First-principles data

CdGa<sub>4</sub>Se<sub>7</sub> (space group C2/c) / GGA-PBEsol / conventional cell volume 1254 Å³ / number of atoms in the cell 48
LaRhTe (space group P2<sub>1</sub>3) / r²SCAN / unit cell volume 311.5 Å³ / number of formula units Z 4
MnFe<sub>3</sub>Ni<sub>12</sub> (space group P4/mmm) / CHGNet 0.3.0 (machine-learned potential) / conventional cell volume 175.9 Å³ / number of formula units Z 1
BaCu<sub>4</sub>As<sub>2</sub> (space group R-3m) / GGA-PBEsol / cell volume (hexagonal axes, Z = 3) 363.7 Å³